First-principles data

Calculations on MgZrIr2 (P4/mmm) with r2SCAN meta-GGA yield a spectral reflectance R(λ) at 450 nm of 44 %, a spectral reflectance R(λ) at 550 nm of 55 %, a spectral reflectance R(λ) at 633 nm of 61 % and a spectral reflectance R(λ) at 650 nm of 61 %.
Calculations on Sc₃Cu₂Ga₉ intermetallic (Immm) with r2SCAN meta-GGA yield a spectral reflectance R(λ) at 450 nm of 58 %, a spectral reflectance R(λ) at 550 nm of 61 %, a spectral reflectance R(λ) at 633 nm of 61 % and a spectral reflectance R(λ) at 650 nm of 61 %.
Calculations on NiSn2 (Fm-3m) with r2SCAN meta-GGA yield a spectral reflectance R(λ) at 450 nm of 55 %, a spectral reflectance R(λ) at 550 nm of 68 %, a spectral reflectance R(λ) at 633 nm of 70 % and a spectral reflectance R(λ) at 650 nm of 68 %.
Calculations on Li₃Ba₂MgBi₄ intermetallic (P-4m2) with r2SCAN+rVV10 yield a spectral reflectance R(λ) at 450 nm of 39 %, a spectral reflectance R(λ) at 550 nm of 33 %, a spectral reflectance R(λ) at 633 nm of 26 % and a spectral reflectance R(λ) at 650 nm of 24 %.
With r2SCAN meta-GGA, we obtain for Y6Si2TeS3 (C2/m) a spectral reflectance R(λ) at 450 nm of 31 %, a spectral reflectance R(λ) at 550 nm of 31 %, a spectral reflectance R(λ) at 633 nm of 34 % and a spectral reflectance R(λ) at 650 nm of 35 %.
With r2SCAN meta-GGA, we obtain for YPt₁₀Bi intermetallic (Pmmm) a spectral reflectance R(λ) at 450 nm of 59 %, a spectral reflectance R(λ) at 550 nm of 63 %, a spectral reflectance R(λ) at 633 nm of 64 % and a spectral reflectance R(λ) at 650 nm of 64 %.
Calculations on LaB₂C₂ (I4/mcm) with r2SCAN meta-GGA yield a spectral reflectance R(λ) at 450 nm of 29 %, a spectral reflectance R(λ) at 550 nm of 27 %, a spectral reflectance R(λ) at 633 nm of 27 % and a spectral reflectance R(λ) at 650 nm of 26 %.
Calculations on TiTa₅Ru₆ intermetallic (Immm) with r2SCAN meta-GGA yield a spectral reflectance R(λ) at 450 nm of 58 %, a spectral reflectance R(λ) at 550 nm of 54 %, a spectral reflectance R(λ) at 633 nm of 55 % and a spectral reflectance R(λ) at 650 nm of 55 %.
With r2SCAN meta-GGA, we obtain for AgV4S8 (F-43m) a spectral reflectance R(λ) at 450 nm of 32 %, a spectral reflectance R(λ) at 550 nm of 25 %, a spectral reflectance R(λ) at 633 nm of 39 % and a spectral reflectance R(λ) at 650 nm of 39 %.
Calculations on the lanthanum rhodium gallium silicide La₂Rh₃GaSi₄ (P-4m2) with r2SCAN meta-GGA yield a spectral reflectance R(λ) at 450 nm of 44 %, a spectral reflectance R(λ) at 550 nm of 45 %, a spectral reflectance R(λ) at 633 nm of 51 % and a spectral reflectance R(λ) at 650 nm of 51 %.
Calculations on Ca₃MgSn₁₂ intermetallic (P4/mmm) with r2SCAN meta-GGA yield a spectral reflectance R(λ) at 450 nm of 80 %, a spectral reflectance R(λ) at 550 nm of 85 %, a spectral reflectance R(λ) at 633 nm of 85 % and a spectral reflectance R(λ) at 650 nm of 85 %.
With r2SCAN meta-GGA, we obtain for Ti₂RhGa₂ intermetallic (P4/mbm) a spectral reflectance R(λ) at 450 nm of 55 %, a spectral reflectance R(λ) at 550 nm of 55 %, a spectral reflectance R(λ) at 633 nm of 55 % and a spectral reflectance R(λ) at 650 nm of 53 %.